Calculated properties

| Formula | Space group | Method | Remark | Magnetic moment per formula unit [μB] |
|---|---|---|---|---|
| Fe₃Pt₁₂Cu | No. 123 | r²SCAN | not the ground state | 13.75 |
| La₁₂CoNi₆ | No. 204 | r²SCAN | - | 0.98 |
| Mg3CdSc8Se16 | P-4m2 | r²SCAN+rVV10 | - | 0.00 |
| BiZrO₄ | No. 2 | r²SCAN | - | 0.00 |
| Rh₂TlBi | No. 187 | r²SCAN | - | 0.00 |
| BiSnI₅ | No. 12 | r²SCAN+rVV10 | - | 0.00 |
| LiSc₈In₂₃ | No. 123 | r²SCAN | - | 0.00 |
| Nb2RuCo3 | P63/mmc | SCAN | another spin order may be lower | 4.48 |
| AgBO2 | I-42d | r²SCAN+rVV10 | - | 0.00 |
| Sr₂RuMnO₆ | No. 127 | r²SCAN | doubtful; another spin order may be lower | 5.94 |
| TlTe₂ | No. 140 | r²SCAN | - | 0.00 |
| L10 NiPt | P4/mmm | PBE | - | 1.07 |
| LiSc2Cl6 | P42/mnm | r²SCAN | the magnetic order is undecided | 1.00 |
| Mo₂O₃ | No. 193 | r²SCAN+U | - | 0.00 |
| Rh2CuNi3 | Cmmm | PBEsol | another spin order may be lower | 1.50 |
| CuSi2P3 | Cmc21 | HSE06+D3 | - | 0.00 |
| Li₂BeH₄ | No. 227 | r²SCAN+D3 | - | 0.00 |
| Rb₂Bi₂NpS₆ | No. 12 | r²SCAN+rVV10 | - | 0.00 |
| BPO4 | C2221 | r²SCAN0 | - | 0.00 |
| LiNd₂O₃H | No. 71 | PBEsol | other calculations of this phase find no net moment | 6.00 |
| GdCu₃(OH)₆Cl₃ | No. 164 | r²SCAN | - | 0.00 |
| Fe3CoB4 | Pm | PBEsol | other calculations of this phase find no net moment | 3.27 |
| Ba₂Pd₃In | No. 166 | r²SCAN | - | 0.00 |
| Cs2KMoCl6 | Fm-3m | OFR2 | other calculations of this phase find no net moment | 3.0 |
| Ba₁₆Zr₃Ti₁₂ReO₄₈ | No. 160 | r²SCAN | - | 0.00 |
| CsUAuS₃ | No. 63 | r²SCAN | doubtful: the cell isn't fully relaxed | 2.00 |
| Ti₂NbVS₈ | No. 47 | SCAN | another spin order may be lower | 1.58 |
| NiZnO₂ | No. 1 | PBE | - | 0.00 |
| WAs2 | C2/m | r²SCAN+rVV10 | - | 0.00 |
| langasite-type Sr₃Al₃NbSi₂O₁₄ | - | HSE06 | - | 0.00 |
| Sr₇CaMn₄Fe₄O₂₄ | No. 160 | r²SCAN+U | - | 22.47 |
| ZnTi2VN2 | P63/mmc | r²SCAN | - | 0.00 |